Computed values

## AgBSe$_2$ in No. 122
r2SCAN+rVV10 results
conventional cell volume: 301.4 Å³
number of atoms in the cell: 16

## CdB$_2$PbO$_6$ in No. 148
r2SCAN+rVV10 results
conventional cell volume (hexagonal axes, Z = 3): 335.3 Å³

## orthorhombic platinum silicide in No. 62
SevenNet-0 (machine-learned potential) results
volume of the conventional unit cell: 123.4 Å³
number of atoms in the cell: 8

## LaNi$_3$ in No. 166
DFT (PBE) results
unit cell volume (hexagonal axes, Z = 9): 556.2 Å³
volume per atom: 15.45 Å³

## Pt$_2$Ni$_5$Al$_7$ in No. 10
BEEF-vdW results
unit cell volume: 181.5 Å³
number of formula units Z: 1

## Pd$_3$AgCuAu$_3$In$_4$ in No. 156
DFT (PBEsol) results
conventional cell volume: 204.3 Å³
number of atoms in the cell: 12
volume per atom: 17.03 Å³

## Ti$_3$S$_2$Te$_4$ in No. 156
rVV10 results
conventional cell volume: 228.2 Å³
number of formula units Z: 1

## Y$_3$Sc$_3$RhSi$_2$ in No. 189
DFT (PBEsol) results
cell volume V: 195.7 Å³
number of formula units Z: 1

## MgNi2P2 in I4/mmm
DFT (r2SCAN) results
cell volume V (10 atoms): 131.0 Å³
volume per atom: 13.10 Å³

## BaCN2 in R-3c
r2SCAN+rVV10 results
unit cell volume (hexagonal axes, 72 atoms): 1407 Å³

## Yb$_4$Pd$_7$Ge$_6$ in No. 229
DFT (r2SCAN) results
volume of the conventional unit cell: 613.0 Å³
number of formula units Z: 2

## Na$_2$TiWO$_6$ in No. 14
DFT (r2SCAN) results
volume of the conventional unit cell: 220.0 Å³
number of atoms in the cell: 20

## Li4Mg2ZnCdAs4 in I-42m
DFT-LDA results
unit cell volume: 438.9 Å³
number of formula units Z: 2

## mercuric iodide in No. 166
optB88-vdW results
volume of the conventional unit cell (hexagonal axes): 687.6 Å³
number of atoms in the cell: 18

## TiNAt in Pmmn
HSE06+D3(BJ) results
cell volume (6 atoms): 122.4 Å³

## ThAsTe in No. 139
DFT (PBE) results
cell volume (12 atoms): 329.4 Å³